Computed values

- Ga_Ge at the NiGe(101)/Ge(111) interface, 1.79×10¹⁴ cm⁻²: DFT-r2SCAN (remark: an idealized interface; this method failed its lab check) interfacial segregation energy (Ge bulk reference) -0.67 eV, energy to transfer the dopant from the NiGe interior to the interface -0.30 eV, partition energy ΔE_part (NiGe − Ge) -0.37 eV
- C substituting for N at the Pt(001)/GaN(0001) interface, 1.42×10¹⁴ cm⁻²: DFT-HSE06 (remark: the reference site may not be converged; an idealized interface; the same calculation in r2SCAN failed its lab check on Si and Ge) energy to transfer the dopant from the GaN interior to the interface -1.00 eV
- Zn in place of Al or Ga at the interface of AlAs on GaAs(001), 0.78×10¹⁴ per cm²: DFT-r2SCAN energy to transfer the dopant from the GaAs interior to the interface 0.05 eV, energy to transfer the dopant from the AlAs interior to the interface -0.24 eV
- Pd/GaAs junction, Pd(001) on GaAs(001), with C_As at the interface, 0.78×10¹⁴ cm⁻²: DFT-r2SCAN (remark: the reference site may not be converged; an idealized interface; this method failed its lab check on Si and Ge) energy to transfer the dopant from the GaAs interior to the interface -0.63 eV
- La in place of Ti at the interface of C49-TiSi2(021) on Si(110), 0.6×10¹⁴ per cm²: DFT-r2SCAN (remark: the contact is strongly strained; an idealized interface; this method failed its lab check) impurity segregation energy at the interface with respect to the C49-TiSi2 bulk -3.28 eV
- C_Si at the TiSi(010)/Si(110) interface, 1.59×10¹⁴ cm⁻²: DFT-HSE06 (remark: another sort of site lies lower; the contact is strongly strained; an idealized interface; the same calculation in r2SCAN failed its lab check) interfacial segregation energy (Si bulk reference) -0.83 eV, energy to transfer the dopant from the TiSi interior to the interface -1.24 eV, partition energy ΔE_part (TiSi − Si) 0.41 eV
- Bi incorporated on Ge or Si sites at the boundary between the Ge layer and the underlying Si(110), 1.59×10¹⁴ cm⁻²: DFT-HSE06 interfacial segregation energy (Si bulk reference) -0.02 eV, interfacial segregation energy (Ge bulk reference) 0.03 eV, partitioning energy (bulk Ge minus bulk Si) -0.05 eV
- In in place of Ge at the interface of NiGe(001) on Ge(001), 1.03×10¹⁴ per cm²: DFT-r2SCAN (remark: the contact is strongly strained; an idealized interface; this method failed its lab check) interfacial segregation energy (Ge bulk reference) -0.95 eV, energy to transfer the dopant from the NiGe interior to the interface -0.54 eV, partition energy ΔE_part (NiGe − Ge) -0.40 eV
- As_Ge at the NiGe(212)/Ge(001) interface, 1.55×10¹⁴ cm⁻²: DFT-HSE06 (remark: the contact is strongly strained; the reference site may not be converged; an idealized interface; the same calculation in r2SCAN failed its lab check) interfacial segregation energy (Ge bulk reference) -0.93 eV, energy to transfer the dopant from the NiGe interior to the interface -0.27 eV, partition energy ΔE_part (NiGe − Ge) -0.66 eV
- Al in place of Ge or Si at the interface of Ge on Si(111), 1.95×10¹⁴ per cm²: DFT-HSE06 interfacial segregation energy (Si bulk reference) -0.60 eV, interfacial segregation energy (Ge bulk reference) 0.08 eV, partitioning energy (bulk Ge minus bulk Si) -0.68 eV
- Pt in place of Mo at the interface of MoSi2(110) on Si(001), 0.56×10¹⁴ per cm²: DFT-r2SCAN (remark: another sort of site lies lower; an idealized interface; this method failed its lab check) energy to transfer the dopant from the MoSi2 interior to the interface -1.75 eV, electron Schottky barrier height shift, doped minus undoped 0.02 eV
- C49-TiSi2(010)/Si(001) interface with Se substituted for Si, 0.84×10¹⁴ cm⁻²: DFT-r2SCAN (remark: the contact is strongly strained; the reference site may not be converged; an idealized interface; this method failed its lab check) interfacial segregation energy (Si bulk reference) -2.91 eV, impurity segregation energy at the interface with respect to the C49-TiSi2 bulk -2.62 eV